First-principles data

crystal, symmetry, method, unit cell volume [Å³], number of atoms in the cell
CuInSn, "P4/nmm, #129", PBEsol, 126.4, 6